Y₂Se₂Te (I-4m2) was studied in GGA-PBE, where its conventional cell volume equals 343.7 Å³, its number of atoms in the cell equals 10 and its volume per atom equals 34.37 Å³.
Ba₆Cu₃Sn₃SbSe₁₆ (R3c) was studied in HSE06, where its unit cell volume (hexagonal axes, Z = 6) equals 5302 Å³ and its volume per atom equals 30.47 Å³.
Within PET-OMat-S (machine-learned potential), monoclinic zinc tungstate is found to have a volume of the conventional unit cell (Z = 2) of 138.8 Å³.
InBSb₂ (P3m1) was studied in GGA-PBEsol, where its unit cell volume (12 atoms) equals 288.5 Å³.
LiMg₂ (P-3m1) was studied in r²SCAN, where its cell volume (6 atoms) equals 131.0 Å³.
Li₂MnF₅ (C2/c) was studied in r²SCAN+U, where its unit cell volume (Z = 4) equals 335.4 Å³.
MgLuPdAg (F-43m) was studied in LDA, where its unit-cell volume equals 288.0 Å³ and its number of atoms in the cell equals 16.
Within r²SCAN, Au₈Sn₂Bi (C2/m) is found to have a unit cell volume of 458.9 Å³ and a number of formula units Z of 2.
Within r²SCAN, Mn₃Ni₁₂Cu (P4/mmm) is found to have a unit cell volume (16 atoms) of 176.6 Å³ and a volume per atom of 11.04 Å³.
Within r²SCAN, Ca₃Ag₈Au (R3m) is found to have a unit cell volume (hexagonal axes, Z = 3) of 751.0 Å³.
Ta₃C₂ (P6₃/mmc) was studied in GGA-PBE, where its cell volume V (Z = 2) equals 134.1 Å³.
Within r²SCAN+U+rVV10, Cs₂SnVCl₆ (Fm-3m) is found to have a unit cell volume of 1170 Å³ and a number of formula units Z of 4.